{"compound": "Ra3Ga3NbSi2O14", "space_group": "P1, No. 1", "method": "r2SCAN meta-GGA", "electronic permittivity": 3.42, "lowest optical vibration at Γ [cm⁻¹]": 65, "highest vibration at Γ, with the longitudinal shift [cm⁻¹]": 1035, "mean frequency of the polar vibrations [cm⁻¹]": 140}
{"compound": "Ba2GeP2", "space_group": "P2_1/c, No. 14", "method": "r2SCAN meta-GGA", "electronic permittivity": 9.48}
{"compound": "Al(N3)Cl2", "space_group": "C2/m, No. 12", "method": "r2SCAN meta-GGA", "electronic permittivity": 2.82}
{"compound": "Li2GeO3 (lithium metagermanate)", "space_group": "Cmc2_1, No. 36", "method": "r2SCAN meta-GGA", "electronic permittivity": 2.86, "lowest optical vibration at Γ [cm⁻¹]": 155, "highest vibration at Γ, with the longitudinal shift [cm⁻¹]": 903, "mean frequency of the polar vibrations [cm⁻¹]": 416}
{"compound": "Ba2HoTaO6", "space_group": "I4/m", "method": "r2SCAN meta-GGA", "electronic permittivity": 4.28, "lowest optical vibration at Γ [cm⁻¹]": 25, "highest vibration at Γ, with the longitudinal shift [cm⁻¹]": 822, "mean frequency of the polar vibrations [cm⁻¹]": 136}
{"compound": "TlBaLaF6", "space_group": "P-6", "method": "r2SCAN meta-GGA", "electronic permittivity": 2.84, "lowest optical vibration [cm⁻¹]": 9, "top vibration frequency [cm⁻¹]": 386}
{"compound": "Na4C2N4H2(CN2)", "space_group": "C2, No. 5", "method": "r2SCAN meta-GGA", "electronic permittivity": 2.61, "lowest optical vibration [cm⁻¹]": -66, "highest vibration at Γ, with the longitudinal shift [cm⁻¹]": 3338}
{"compound": "Sr4SnW2O12", "space_group": "R-3", "method": "r2SCAN meta-GGA", "electronic permittivity": 4.17, "lowest optical vibration at Γ [cm⁻¹]": 72, "highest vibration at Γ, with the longitudinal shift [cm⁻¹]": 875, "mean frequency of the polar vibrations [cm⁻¹]": 128}
{"compound": "SrMgHF3", "space_group": "Cmc2_1, No. 36", "method": "HSE06 hybrid DFT", "electronic permittivity": 2.28, "lowest optical vibration at Γ [cm⁻¹]": 74, "highest vibration at Γ, with the longitudinal shift [cm⁻¹]": 1261}
{"compound": "Rb2CuRhCl6", "space_group": "P-3m1, No. 164", "method": "r2SCAN meta-GGA", "electronic permittivity": 4.34}
{"compound": "PbBr2Cl2", "space_group": "C2/m, No. 12", "method": "r2SCAN meta-GGA", "electronic permittivity": 4.54}
{"compound": "InPS4", "space_group": "I-4", "method": "r2SCAN meta-GGA", "electronic permittivity": 5.32}
{"compound": "Nd2W2O7(TeO3)2", "space_group": "P-1", "method": "r2SCAN meta-GGA", "electronic permittivity": 4.31, "lowest optical vibration [cm⁻¹]": 56, "highest vibration at Γ, with the longitudinal shift [cm⁻¹]": 961, "largest principal refractive index": 2.13, "largest principal Born charge of W [e]": 6.97}
{"compound": "IrSbAs", "space_group": "P2_1/c, No. 14", "method": "r2SCAN meta-GGA", "electronic permittivity": 18.97, "lowest optical vibration at Γ [cm⁻¹]": 91, "top vibration frequency [cm⁻¹]": 291}
{"compound": "Li2Ge2O5 (lithium digermanate)", "space_group": "Ccc2, No. 37", "method": "r2SCAN meta-GGA", "electronic permittivity": 2.74, "lowest optical vibration at Γ [cm⁻¹]": 92, "highest vibration at Γ, with the longitudinal shift [cm⁻¹]": 1031, "mean frequency of the polar vibrations [cm⁻¹]": 265}
{"compound": "PdAsP", "space_group": "Cc, No. 9", "method": "r2SCAN meta-GGA", "electronic permittivity": 19.43, "lowest optical vibration at Γ [cm⁻¹]": 99, "highest vibration at Γ, with the longitudinal shift [cm⁻¹]": 395}